First-principles data

CsKCd2As2 (P-3m1) / r2SCAN meta-GGA / volume of the unit cell: 194.7 Å³ / number of atoms in the cell: 6
MgCdZnTe3 (Imm2) / r2SCAN meta-GGA / unit-cell volume: 389.5 Å³ / number of formula units Z: 2 / volume per atom: 32.46 Å³
lead cadmium telluride Pb3CdTe4 (P4/mmm) / GFN1-xTB (tight binding) / unit-cell volume: 238.8 Å³ / number of formula units Z: 1
alpha-diplatinum silicide / SevenNet-0 (machine-learned potential) (remark: doubtful) / unit cell volume (6 atoms): 94.66 Å³ / volume per atom: 15.78 Å³
Hf2Cd (I4/mmm) / GGA-PBEsol / conventional cell volume: 125.5 Å³ / number of atoms in the cell: 6
Ta-Zn-Ga compound TaZnGa2 (Cmmm) / r2SCAN meta-GGA / volume of the unit cell: 125.3 Å³ / number of formula units Z: 2
Br2HfS2 (P-1) / r2SCAN+D3(BJ) / conventional cell volume (Z = 2): 260.4 Å³
barium titanium tin oxide Ba2TiSnO6 (P4/mmm) / MACE-MPA-0 (machine-learned potential) / unit-cell volume: 138.4 Å³ / number of atoms in the cell: 10
spinel LiO4Rh2 / r2SCAN meta-GGA / unit cell volume: 609.8 Å³ / number of formula units Z: 8
zinc gallium selenide Zn3Ga2Se6 (C2) / HSE06 hybrid DFT / conventional cell volume (22 atoms): 528.0 Å³
CsCl-type BeCo / DFT-LDA / unit cell volume: 16.29 Å³ / number of atoms in the cell: 2
CFSr (C2/m) / GGA-PBEsol / unit cell volume (12 atoms): 207.9 Å³